DFT results

[DFT (r2SCAN)] Ga5 Pd13 (C2/m, No. 12): states at the Fermi level = 0.24 per eV per atom
[DFT (r2SCAN)] Ba1 Ge1 Pd1 (P2₁3, No. 198): states at the Fermi level = 0.22 per eV per atom
[DFT (r2SCAN)] Ga1 Pt1 (Pnma, No. 62): states at the Fermi level = 0.25 per eV per atom
[r2SCAN+rVV10] Al1 C1 Ca1 (R3̄m, No. 166): states at the Fermi level = 0.25 per eV per atom
[DFT (r2SCAN)] Al2 Ga1 Mg8 (Immm, No. 71): states at the Fermi level = 0.34 per eV per atom
[DFT (r2SCAN)] Co1 Ga5 Tm1 (P4/mmm, No. 123): states at the Fermi level = 0.25 per eV per atom
[DFT (r2SCAN)] Co2 Ge1 N1 Y1 (Cmcm, No. 63): states at the Fermi level = 0.47 per eV per atom
[DFT (r2SCAN)] ScCo2SiC (Cmcm): states at the Fermi level = 0.30 per eV per atom
[DFT (r2SCAN)] Au5Ge2Sb2 (C2/m): states at the Fermi level = 0.39 per eV per atom
[DFT (r2SCAN)] Al1 Ca2 Pd3 (R3̄m, No. 166): states at the Fermi level = 0.41 per eV per atom
[DFT (r2SCAN)] Co2 Ni1 Pt1 (I4̄m2, No. 119): states at the Fermi level = 0.69 per eV per atom
[DFT (r2SCAN)] Ca1 Mg3 Pd1 (Pnma, No. 62): states at the Fermi level = 0.48 per eV per atom
[DFT (r2SCAN)] CoNiPd2As2 (Ibam): states at the Fermi level = 0.41 per eV per atom
[DFT (r2SCAN)] Mo1 Ni1 Pd1 (Imm2, No. 44): states at the Fermi level = 0.67 per eV per atom
[DFT (r2SCAN)] Ag5 Ca6 Sb1 (Immm, No. 71): states at the Fermi level = 0.44 per eV per atom
[DFT (r2SCAN)] As1 P1 Ru2 Sr1 (I4mm, No. 107): states at the Fermi level = 0.33 per eV per atom
[DFT (r2SCAN)] Ca1 La2 Y6 (P1̄, No. 2): states at the Fermi level = 0.99 per eV per atom
[r2SCAN+U] Cu1 Ir1 O5 Sr1 (C2/c, No. 15): states at the Fermi level = 0.043 per eV per atom
[DFT (r2SCAN)] Sc3Au4Si2 (C2/m): states at the Fermi level = 0.38 per eV per atom
[DFT (r2SCAN)] ordered BaMg₀.₅Zn₃.₅ (P4̄m2, No. 115): states at the Fermi level = 0.77 per eV per atom
[DFT (r2SCAN)] Cu5 S7 Sn2 (Cc, No. 9): states at the Fermi level = 0.38 per eV per atom
[DFT (r2SCAN)] Co1 Mn1 P2 Sr1 (I4̄m2, No. 119): states at the Fermi level = 0.33 per eV per atom
[DFT (r2SCAN)] Fe1 La4 Mg1 (F4̄3m, No. 216): states at the Fermi level = 1.10 per eV per atom
[DFT (r2SCAN)] Al1 Ga4 In3 Sr2 (P4̄m2, No. 115): states at the Fermi level = 0.22 per eV per atom
[DFT (r2SCAN)] Hf1 La3 (I4/mmm, No. 139): states at the Fermi level = 1.21 per eV per atom
[DFT (r2SCAN)] Ca2 Co6 P5 (I4/mmm, No. 139): states at the Fermi level = 0.44 per eV per atom
[DFT (r2SCAN)] ordered Mg₀.₂Zn₀.₈Rh (P4/mmm, No. 123): states at the Fermi level = 0.49 per eV per atom
[DFT (r2SCAN)] Na4ThNp3S8 (R-3m): states at the Fermi level = 0.35 per eV per atom
[DFT (r2SCAN)] Ir2 La4 Sn1 (Cmcm, No. 63): states at the Fermi level = 0.75 per eV per atom
[DFT (r2SCAN)] Ag6 Mg1 Sn1 (P4/mmm, No. 123): states at the Fermi level = 0.30 per eV per atom
[DFT (r2SCAN)] Ba1 Mg2 Rh1 Zn1 (P4/mmm, No. 123): states at the Fermi level = 0.56 per eV per atom
[DFT (r2SCAN)] Ca1 Mg11 Zn1 (C2/m, No. 12): states at the Fermi level = 0.36 per eV per atom